First-principles data

Formula & Space group & Functional & E$_{onset}$ (direct absorption, α = 1/μm) [eV] & Calculated offset of the absorption onset above the band gap [eV] & E$_{onset}$ (direct absorption, α = 10/μm) [eV] & Direct absorption coefficient at 589 nm [per μm] & Ideal solar cell efficiency for a 0.5 μm thick absorber with direct absorption only [%] \\
\hline
TiGdSbO$_6$ & P312 & r2SCAN shifted to the HSE06 gap & 4.91 & 0.30 & 5.21 & 0.00 & 0.0 \\